Simulation summary

Ga2Al4P5As in Cm; r²SCAN; theoretical Eg^dir 1.978 eV